Calculated properties

## CrRhAs (P-62m)
r2SCAN results
distance between the nearest rhodium and arsenic atoms: 2.44 Å
distance between the nearest chromium and arsenic atoms: 2.63 Å